First-principles data

formula & symmetry & system & method & volume [Å³ per atom] \\
\hline
Na2BaGeTe4 & I-42m, tetragonal & - & PBEsol & 34.3 \\
CaBi2TiO6 & R3, rhombohedral & at 8 GPa & PET-OMat-S+D3(BJ) (machine-learned potential) & 13.0 \\
ordered Hg0.2Mg0.8S & I-4m2, tetragonal & - & AM05 & 23.3 \\
C13H12Cl2N4OPb & P-1, triclinic & - & r²SCAN+rVV10 & 10.8 \\